Compound	Symmetry	Case	Theory	Result
Sb₃AsO₆	#166	-	GGA-PBE	density ρ 4.54 g cm⁻³; E_hull (compound itself excluded from the hull) 10 meV atom⁻¹; atomization energy per atom 4.24 eV atom⁻¹
Sc4CS3	R-3m	-	r²SCAN	density ρ 3.63 g cm⁻³; E_hull (compound itself excluded from the hull) 43 meV atom⁻¹; DOS at EF 0.30 per eV per atom
Li₄SnS₄	#82	compare: structure	GGA-PBEsol	V0 (PBEsol) 20.82 A^3/atom; formation energy calculated with the PBEsol functional -1.020 eV atom⁻¹
SnSSe	#164	freestanding sheet, 2 ML	MACE-MPA-0+D3(BJ) (machine-learned potential)	cleavage energy Ecl 0.39 J/m²
NaLi3SrP2	R3m	-	r²SCAN	E_form -0.87 eV atom⁻¹
Rb₂SiS₃	#12	-	r²SCAN+rVV10	density ρ 2.81 g cm⁻³; E_hull (compound itself excluded from the hull) -40 meV atom⁻¹; atomization energy per atom 3.94 eV atom⁻¹
Ca₃Y₂O₆	#12	-	r²SCAN	magnetic moment per atom 0.00 μ_B/atom
SrNbO₃	#63	-	AM05	density of states within about 0.2 eV of the Fermi energy 0.335 states/eV per atom